DFT results

| formula | space group | case | method | remark | result |
|---|---|---|---|---|---|
| Ti2Pt2InSb | I-42d | - | r²SCAN shifted to the HSE06 gap | - | static refractive index n(0) 4.20; optical dielectric constant 17.6; real part of the complex refractive index at 589 nm 7.30; long-wavelength birefringence 0.001; optical birefringence at 589 nm 0.076; direct absorption onset at α = 1 μm⁻¹ 1.57 eV |
| CHBr3 | P63 | at 3 GPa | HSE06+D3 | doubtful | hole eff. mass (directional harmonic avg.) 0.987 mₑ |
| ScZr2Ge2 | P4/mbm | - | r2SCAN | - | EFG Vzz (Sc) 0.58 ×10²¹ V/m²; EFG asymmetry parameter η at the Sc site 0.00; Sc quadrupolar coupling magnitude 3.11 MHz; highest zero-field quadrupole resonance frequency of the Sc nuclei 0.666 MHz; EFG Vzz (Zr) 3.52 ×10²¹ V/m²; EFG asymmetry parameter η at the Zr site 0.19 |
| FeNi6As | P4/mmm | - | r2SCAN | - | CIELAB lightness L* 85; a* (CIELAB colour) 1; b* (CIELAB color) 3; chroma C* 3 |
| ScSiTe3 | P-31m | - | r²SCAN+rVV10 shifted to the HSE06 gap | - | calculated energy difference ΔE (absorption onset minus band gap) 0.56 eV; direct absorption onset at α = 10 μm⁻¹ 2.35 eV; α_dir(589 nm) 6.4 per μm; ideal solar cell efficiency for a 0.5 μm thick absorber with direct absorption only 17.3 % |
| Zr6O11 | Pmm2 | - | r2SCAN | - | K0 173 GPa |
| CsNaMg2As2 | P4mm | - | PBEsol | doubtful | ε(0) 14 |
| Rb3La2HoTe6 | C2/m | - | r²SCAN+rVV10 shifted to the HSE06 gap | 4f levels left out | calculated energy difference ΔE (absorption onset minus band gap) 0.62 eV; direct absorption onset at α = 10 μm⁻¹ 2.89 eV; α_dir(589 nm) 0.00 per μm; ideal solar cell efficiency for a 0.5 μm thick absorber with direct absorption only 5.9 % |
| TiTa(PO4)3 | R3c | - | r²SCAN shifted to the HSE06 gap | - | static refractive index n(0) 1.76; optical dielectric constant 3.10; real part of the complex refractive index at 589 nm 1.80; long-wavelength birefringence 0.013; optical birefringence at 589 nm 0.015; V-number 27 |
| Ta6HfRu | I4/mmm | - | r2SCAN | - | volume per atom 18 Å³/atom |
| Sb2TeS2 | R-3m | - | r²SCAN+rVV10 | - | formation energy -0.1 eV atom⁻¹ |
| tetragonal PrOBr (001) covered by cubic AlAs (110) | - | - | r²SCAN+rVV10 with HSE06 band edges | 4f levels left out | ΔEv (AlAs relative to PrOBr) 2.04 eV; ΔEc (AlAs relative to PrOBr) -1.36 eV |